Simulation summary

formula; symmetry; functional; result
TiSn3SSe7; P3m1; rVV10; "volume of the conventional unit cell (12 atoms) 306.8 Å³; volume per atom 25.56 Å³"
monoclinic MoLi3Br8; P2; r²SCAN+U+rVV10; "volume of the conventional unit cell 614.2 Å³; number of atoms in the cell 24"
monoclinic Cr2WTaC4; C2/m; PBEsol; volume of the conventional unit cell (16 atoms) 153.0 Å³
trigonal Nb2SrBa3O9; P-3m1; r²SCAN+D3(BJ)+SOC; "volume of the conventional unit cell (15 atoms) 232.1 Å³; volume per atom 15.47 Å³"